Computed values

According to hybrid DFT (HSE06), (C4H4N2)(C6H2O4Cl2) (space group P-1) has a calculated Eg^dir of 2.42 eV and a bandgap calculated with spin–orbit coupling (SOC) of 2.32 eV.

According to DFT (r2SCAN), Ca2InO3F (space group P4/nmm) has a calculated Eg^dir of 3.80 eV.